Computed values

Nb1 Ta2 [I4/mmm] by vdW-DF-cx (remark: without LO-TO splitting) -> highest optical phonon frequency at Γ 182 cm^-1
C5 Cl2 La4 [C2/m] by r2SCAN (remark: metallic, and in good metals electrons carry most of the heat) -> B/G ratio 2.12, speed of sound (longitudinal) 4.29 km/s, transverse elastic wave velocity v$_{t}$ 2.31 km/s, mean sound velocity v$_{m}$ 2.58 km/s, Θ$_{D}$ 279 K, glass limit of κ$_{lat}$ 0.66 W/(m K)
As1 Ge2 P3 Zn2 [C2] by the study of doping limits (r2SCAN, against HSE06's band edges) -> E$_{CBM}$ − E$_{pin}$ for n-type doping 0.48 eV, p-type pinning level E$_{pin}$ − E$_{VBM}$ -0.20 eV, lower of the n-type and p-type doping limits -0.20 eV
As1 Be1 P1 Si1 [I2$_{1}$2$_{1}$2$_{1}$], mobile holes (h⁺) by r2SCAN with spin–orbit coupling -> Seebeck coefficient (1e+18 cm⁻³ doping, 600 K) 600 uV/K, Seebeck coefficient (1e+19 cm⁻³ doping, 600 K) 404 uV/K, Seebeck coefficient (1e+20 cm⁻³ doping, 600 K) 220 uV/K, Seebeck coefficient (1e+21 cm⁻³ doping, 600 K) 83 uV/K